r2SCAN run on CoWN2 in P63mc finished: unit-cell volume = 82.80 Å³, number of atoms in the cell = 8
r2SCAN+U run on LaFeSiO5 in C2/c finished: unit-cell volume (Z = 4) = 390.4 Å³, volume per atom = 12.20 Å³
r2SCAN+D4 run on AsTeS in Pba2 finished: volume of the unit cell = 378.2 Å³, number of formula units Z = 4, volume per atom = 31.52 Å³
PET-MAD-S 1.6 (machine-learned potential) run on In2ClBr in P4/mmm finished: unit cell volume = 118.1 Å³, number of atoms in the cell = 4
r2SCAN run on E-phase TiNiSi finished: volume of the conventional unit cell = 155.5 Å³, number of atoms in the cell = 12, volume per atom = 12.96 Å³
SevenNet-0 (machine-learned potential) run on ScTaO4 in P21 finished: cell volume V = 133.9 Å³, number of atoms in the cell = 12
PBEsol run on NaGaTe2 in Cccm finished: unit cell volume = 492.4 Å³, number of atoms in the cell = 16, volume per atom = 30.77 Å³
r2SCAN+rVV10 run on Au3Ta6VO19 in P63/m finished: cell volume V = 679.8 Å³, number of atoms in the cell = 58, volume per atom = 11.72 Å³
PBE run on PdNi3Si4 in P21/m finished: unit cell volume (Z = 2) = 207.4 Å³
r2SCAN run on Ga3AsSb2 in Imm2 finished: unit cell volume = 320.5 Å³, number of atoms in the cell = 12
r2SCAN+rVV10 run on CaLuAuTe3 in P21/m finished: unit cell volume = 341.0 Å³, number of atoms in the cell = 12
r2SCAN run on La4In5Te13 in Pbam finished: volume of the unit cell = 1486 Å³, number of formula units Z = 2
r2SCAN+rVV10 run on IrVTe4 in Pmn21 finished: conventional cell volume (Z = 4) = 612.0 Å³
PBEsol run on Pt2AgCu in P4mm finished: unit-cell volume (Z = 1) = 57.87 Å³, volume per atom = 14.47 Å³
r2SCAN run on Pb3SeTe2 in I4/mmm finished: cell volume V (Z = 2) = 397.7 Å³, volume per atom = 33.14 Å³
rVV10 run on Na2TeI6 in P-31m finished: conventional cell volume (9 atoms) = 350.6 Å³, volume per atom = 38.95 Å³
r2SCAN+rVV10 run on Ag2GaSe2I in Cc finished: unit cell volume (24 atoms) = 664.8 Å³
MACE-MPA-0 (machine-learned potential) run on BaGa2Te4 in Cccm finished: cell volume = 1035 Å³, number of atoms in the cell = 28, volume per atom = 36.96 Å³
r2SCAN run on CaNiCu4 in P-6m2 finished: volume of the unit cell = 86.02 Å³, number of atoms in the cell = 6, volume per atom = 14.34 Å³
r2SCAN run on Pr2Ir3Si5 in Ibam finished: volume of the conventional unit cell = 692.0 Å³, number of atoms in the cell = 40
r2SCAN run on Mn3NiSi in Cm finished: conventional cell volume = 125.3 Å³, number of formula units Z = 2
r2SCAN run on ZrNi2Zn in Fm-3m finished: unit cell volume = 221.3 Å³, number of atoms in the cell = 16, volume per atom = 13.83 Å³
PET-MAD-S 1.6 (machine-learned potential) run on GaSb finished: volume of the conventional unit cell = 231.2 Å³, number of atoms in the cell = 8
SevenNet-0 (machine-learned potential) run on WTaSi4C6 in P3m1 finished: volume of the unit cell = 137.0 Å³, number of atoms in the cell = 12, volume per atom = 11.42 Å³
PBE run on Al3As2Sb in Imm2 finished: unit cell volume = 307.2 Å³, number of formula units Z = 2
PBEsol+D3(BJ) run on CsCaCl3 in P4/mbm finished: unit cell volume (10 atoms) = 287.3 Å³
TPSS run on Mg3CdS4 in Cmmm finished: cell volume V = 296.6 Å³, number of atoms in the cell = 16
r2SCAN+U run on BaCa2V18O48 in P-1 finished: cell volume V = 957.7 Å³, number of formula units Z = 1
PBEsol run on Rh2Ni in P-3m1 finished: unit cell volume (Z = 1) = 37.82 Å³, volume per atom = 12.61 Å³
r2SCAN run on ZrIrBe in P-62m finished: volume of the conventional unit cell (Z = 3) = 129.8 Å³, volume per atom = 14.42 Å³
HISS run on SrCaIr4Ge4 in Cmmm finished: unit cell volume = 362.4 Å³, number of atoms in the cell = 20, volume per atom = 18.12 Å³
r2SCAN run on La2TaN3O in Immm finished: unit cell volume (Z = 2) = 207.9 Å³